orthorhombic LuMg3Pt3Sn2 in Amm2 was studied in DFT-PBE, where its net magnetic moment equals 0.00 μB/formula unit.
Heusler MnCo2Si was studied in vdW-DF2, where its net moment per formula unit equals 5.0 μB.